Computed values

Ti2Ni (space group I4/mcm)
functional: r²SCAN
unit cell volume (12 atoms): 176.5 Å³
volume per atom: 14.71 Å³

ZrMn3Rh4 (space group Im-3m)
functional: r²SCAN
unit cell volume: 238.9 Å³
number of formula units Z: 2

Zr2Nb2MoC5 (space group R-3m, #166)
functional: GGA-PBE
unit cell volume (hexagonal axes, Z = 3): 352.4 Å³

Cu2AgInTiSe4 (space group P-42m, #111)
functional: GGA-PBEsol
unit cell volume (Z = 1): 219.4 Å³

fcc In
functional: r²SCAN
unit cell volume (4 atoms): 104.5 Å³

Ba2ZnIn (space group Fm-3m, #225)
functional: r2SCAN+D4
unit cell volume (Z = 4): 580.9 Å³

ScCl3 (space group Immm, #71)
functional: r²SCAN
unit cell volume (8 atoms): 209.0 Å³

Ti3Mo5 (space group Pbam)
functional: EAM (force field)
unit cell volume: 264.5 Å³
number of atoms in the cell: 16

SrB2O4 (space group Pbcn, #60)
functional: r2SCAN+rVV10
unit cell volume: 337.7 Å³
number of formula units Z: 4
volume per atom: 12.06 Å³

ZrS3 (space group P21/m)
functional: PET-MAD-S 1.6+D3(BJ) (machine-learned potential)
unit cell volume (8 atoms): 166.7 Å³
volume per atom: 20.83 Å³

K2Mn(SO4)2·2H2O (space group P-1)
functional: r2SCAN+U
unit cell volume: 450.3 Å³
number of formula units Z: 2

ZnN6 (space group P2_1/c, #14)
functional: HSE06+D3(BJ)
unit cell volume (Z = 4): 388.3 Å³

Sr2CuO2Br (space group R-3m, #166)
functional: PET-OMat-S (machine-learned potential)
unit cell volume (hexagonal axes, Z = 3): 411.8 Å³
volume per atom: 22.88 Å³

cubic GeTe (space group Fm-3m)
functional: GGA-PBEsol
unit cell volume: 206.0 Å³
number of formula units Z: 4
volume per atom: 25.76 Å³

Zr4Hg2C3 (space group P-3m1, #164)
functional: r²SCAN
unit cell volume: 146.6 Å³
number of atoms in the cell: 9

Mg2LaSi2 (space group P4/mmm, #123)
functional: GGA-PBEsol
unit cell volume: 105.5 Å³
number of atoms in the cell: 5

SeS (space group P1, #1)
functional: r2SCAN+rVV10
remark: doubtful: it relaxed to a cell whose proportions differ from the given one's by over 8%
unit cell volume: 154.3 Å³
number of formula units Z: 3

O (space group C2/m, #12)
functional: rVV10
unit cell volume: 188.5 Å³
number of atoms in the cell: 16

MgTi2N (space group C2/m, #12)
functional: MS0
unit cell volume: 116.9 Å³
number of formula units Z: 2

Hf3Si3N8 (space group P-6)
functional: PET-MAD-S 1.6+D3(BJ) (machine-learned potential)
unit cell volume: 185.8 Å³
number of atoms in the cell: 14

CoFe (space group R-3m, #166)
functional: GGA-PBEsol
unit cell volume (hexagonal axes, Z = 3): 65.12 Å³

Cs2BaO2 (space group R-3m)
functional: r2SCAN+rVV10
unit cell volume (hexagonal axes): 409.3 Å³
number of atoms in the cell: 15

YCu3Ge (space group P4mm, #99)
functional: HSE06
unit cell volume (5 atoms): 83.66 Å³

Ti4Ni3P8 (space group P-4m2)
functional: SevenNet-l3i5 (machine-learned potential)
unit cell volume (15 atoms): 199.4 Å³

Ru6Ga5Ge (space group Cmmm, #65)
functional: r²SCAN
unit cell volume (24 atoms): 323.5 Å³

Zr6FeAl2 (space group P-62m, #189)
functional: GGA-PBEsol
unit cell volume: 175.5 Å³
number of formula units Z: 1
volume per atom: 19.50 Å³

Hf2Ga3Bi (space group Cmcm)
functional: r²SCAN
unit cell volume: 471.6 Å³
number of formula units Z: 4

BeInGaTe4 (space group I-4, #82)
functional: r2SCAN+rVV10
unit cell volume: 420.1 Å³
number of formula units Z: 2

TeO2 (space group Fdd2, #43)
functional: rMS-RPBEl
unit cell volume (Z = 8): 425.1 Å³
volume per atom: 17.71 Å³

Ba2SrSO6 (space group Fm-3m)
functional: r²SCAN
unit cell volume: 548.0 Å³
number of formula units Z: 4
volume per atom: 13.70 Å³

WSbF (space group P-6m2, #187)
functional: rev-vdW-DF2
unit cell volume: 108.0 Å³
number of formula units Z: 2

Co2TeO6 (space group P4_2/mnm, #136)
functional: r2SCAN+U
unit cell volume (Z = 2): 172.4 Å³